{"formula": "tetragonal CuFe2Rh5", "sg": "I4/mmm", "xc": "r2SCAN", "unit cell volume [Å³]": 212.2, "number of formula units Z": 2, "volume per atom [Å³]": 13.26}